Calculated properties

pyrochlore lutetium digermanate by r²SCAN → unit cell volume (88 atoms) 945.1 Å³
GeSi5 (P2/c) by HSE → unit cell volume (12 atoms) 246.2 Å³, volume per atom 20.52 Å³